DFT results

With r²SCAN+D4, we obtain for ThPo5 (Cmcm) a conventional cell volume of 1010 Å³ and a number of formula units Z of 4. Calculations on MoAs2 (P63/mmc) with DFT (PBEsol) yield a conventional cell volume of 111.4 Å³ and a number of formula units Z of 2.